Simulation summary

DFT-r2SCAN run on SrCaSiS4 [Ama2] finished: unit cell volume (28 atoms) = 682.6 Å³
MACE-MPA-0 (machine-learned potential) run on In2PbFeCl6 [R-3] finished: cell volume (hexagonal axes) = 882.4 Å³, number of formula units Z = 3
DFT-r2SCAN run on Cu3VS3Te [R3m] finished: volume of the conventional unit cell (hexagonal axes, Z = 3) = 503.9 Å³, volume per atom = 21.00 Å³
DFT-PBEsol run on Cs2NiBi2 [Cmcm] finished: cell volume (20 atoms) = 753.9 Å³
MACE-MPA-0 (machine-learned potential) run on RbBaBi [P6_3/mmc] finished: conventional cell volume (Z = 2) = 259.9 Å³
DFT (LDA) run on Mg2Zn2S3Te [Amm2] finished: cell volume V = 358.8 Å³, number of formula units Z = 2
DFT-r2SCAN run on Co6HfZr2Si6 [C2/m] finished: cell volume (Z = 2) = 395.9 Å³
mBEEF run on LiMg2InSe4 [Ama2] finished: volume of the unit cell = 837.8 Å³, number of atoms in the cell = 32
optB88-vdW run on Ag2CdBr2I2 [P1] finished: volume of the unit cell = 245.0 Å³, number of formula units Z = 1
DFT (LDA) run on SrNiGa6 [P4/mmm] finished: unit-cell volume = 140.2 Å³, number of formula units Z = 1
DFT-r2SCAN run on SrMgOTe [P6_3mc] finished: volume of the unit cell (Z = 2) = 198.9 Å³
DFT-r2SCAN run on ZnSbF7 [Imma] finished: unit-cell volume = 570.6 Å³, number of atoms in the cell = 36, volume per atom = 15.85 Å³
revTPSS run on Pd4S [P-421c] finished: volume of the conventional unit cell (10 atoms) = 144.6 Å³, volume per atom = 14.46 Å³
r²SCAN+U run on Th2S3-type Ti2O3 finished: unit-cell volume = 184.8 Å³, number of formula units Z = 4
r²SCAN+rVV10 run on KZnAs [P4/nmm] finished: volume of the conventional unit cell = 141.9 Å³, number of atoms in the cell = 6
PET-MAD-S 1.6 (machine-learned potential) run on YScV2O8 [I-4] finished: unit-cell volume (Z = 2) = 267.5 Å³